r²SCAN run on a-Hf₀.₈Zr₀.₂O₁.₂₂N₀.₅₂ gate dielectric on 4H-SiC (remark: a learned potential made the glass) finished: insulator density = 8.61 g cm⁻³, ε_inf (insulator) = 5.11
r²SCAN run on a-Ge₀.₇Hf₀.₃O₂ gate dielectric on GaN (remark: a learned potential made the glass) finished: insulator density = 4.698 g cm⁻³, ε_inf (insulator) = 2.821
r²SCAN run on a-Ti₀.₅Zr₀.₅O₁.₇₁N₀.₁₉ gate dielectric on 4H-SiC (remark: a learned potential made the glass) finished: insulator density = 4.421 g cm⁻³, ε_inf (insulator) = 5.001
r²SCAN run on a-Mg₀.₆La₀.₄O₁.₂ gate dielectric on ML MoS₂ (remark: a learned potential made the glass; this method failed its lab check) finished: insulator density = 4.620 g cm⁻³, ε_inf (insulator) = 3.540
r²SCAN run on a-Y₀.₆Al₀.₄O₁.₅ gate dielectric on SiGe (remark: a learned potential made the glass; this method failed its lab check) finished: insulator density = 4.285 g cm⁻³, ε_inf (insulator) = 3.353
r²SCAN run on a-GeO₂ gate dielectric on ML WS₂ (remark: a learned potential made the glass; this method failed its lab check) finished: insulator density = 3.559 g cm⁻³, ε_inf (insulator) = 2.553
r²SCAN run on a-Sc₀.₇Zr₀.₃O₁.₆₅ gate dielectric on 4H-SiC (remark: a learned potential made the glass) finished: insulator density = 4.135 g cm⁻³, ε_inf (insulator) = 4.194